| Formula | Space group | Method | Result |
|---|---|---|---|
| Ir3Co4Rh | P4mm | SevenNet-0 (machine-learned potential) | volume of the unit cell (8 atoms) 100.7 Å³ |
| Ca$_{6}$La$_{6}$Ga$_{18}$GeO$_{6}$S$_{35}$ | P1 | HSE06 | cell volume V (Z = 1) 1594 Å³ |